Computed values

At the r²SCAN level, intermetallic Sc₃PtIn₂ (#164) shows a total spin moment of 0.00 μB/formula unit.